Within r²SCAN, tetragonal samarium ruthenium silicide (Sm2Ru3Si5) [P4/mnc, tetragonal] is found to have a (ρλ)_max (worst transport axis) of 64.0 ×10⁻¹⁶ Ω m².
Within r²SCAN, tetragonal cobalt nickel silicide (Co2NiSi) [I-4m2, tetragonal] is found to have a (ρλ)_max (worst transport axis) of 9.60 ×10⁻¹⁶ Ω m² and a current spin polarization of 64 %.
tetragonal intermetallic BaSr2RhIn [P4/mmm, tetragonal] was studied in r²SCAN, where its (ρλ)_max (worst transport axis) equals 36.9 ×10⁻¹⁶ Ω m² and its current spin polarization equals -9 %.
tetragonal intermetallic LaMg4In15 [P4/mmm, tetragonal] was studied in r²SCAN, where its (ρλ)_max (worst transport axis) equals 18.1 ×10⁻¹⁶ Ω m².
LaCoSn5 [P4/mmm] was studied in r²SCAN, where its (ρλ)_max (worst transport axis) equals 31.8 ×10⁻¹⁶ Ω m².
Within r²SCAN, monoclinic intermetallic V2Au [C2/m, monoclinic] is found to have a (ρλ)_max (worst transport axis) of 23.1 ×10⁻¹⁶ Ω m².
Fe3Co3Si2 [R3m] was studied in r²SCAN, where its (ρλ)_max (worst transport axis) equals 18.1 ×10⁻¹⁶ Ω m² and its current spin polarization equals 100 %.
Within r²SCAN, orthorhombic yttrium iridium germanide (YIrGe2) [Immm, orthorhombic] is found to have a (ρλ)_max (worst transport axis) of 53.0 ×10⁻¹⁶ Ω m².
Within r²SCAN+rVV10, hexagonal barium strontium arsenide (Ba2Sr3As3) [P63/mcm, hexagonal] is found to have a (ρλ)_max (worst transport axis) of 417 ×10⁻¹⁶ Ω m² and a current spin polarization of -28 %.
Within r²SCAN, hexagonal scandium ruthenium arsenide (Sc6RuAs2) [P-62m, hexagonal] is found to have a (ρλ)_max (worst transport axis) of 50.5 ×10⁻¹⁶ Ω m² and a current spin polarization of 40 %.
Within r²SCAN, tetragonal chromium hafnium nitride (CrHfN) [P4/nmm, tetragonal] is found to have a (ρλ)_max (worst transport axis) of 189 ×10⁻¹⁶ Ω m².
rhombohedral barium gold gallium silicide (Ba2Au6GaSi2) [R-3m, rhombohedral] was studied in r²SCAN, where its (ρλ)_max (worst transport axis) equals 33.5 ×10⁻¹⁶ Ω m².
Within r²SCAN, hexagonal intermetallic Sc3PdAl3Sn2 [P-62m, hexagonal] is found to have a (ρλ)_max (worst transport axis) of 34.3 ×10⁻¹⁶ Ω m².
Within r²SCAN, La3Pd2Cu [P4/mmm] is found to have a (ρλ)_max (worst transport axis) of 20.9 ×10⁻¹⁶ Ω m².
Within r²SCAN, orthorhombic intermetallic CaAuZn5 [Pnma, orthorhombic] is found to have a (ρλ)_max (worst transport axis) of 46.9 ×10⁻¹⁶ Ω m².
monoclinic intermetallic Ca2MgPt2Al3 [Cm, monoclinic] was studied in r²SCAN, where its (ρλ)_max (worst transport axis) equals 28.2 ×10⁻¹⁶ Ω m².